Crystal	Symmetry	Functional	Unit-cell volume (Z = 2) [Å³]
PtGeO3	Pmma	r²SCAN	131.2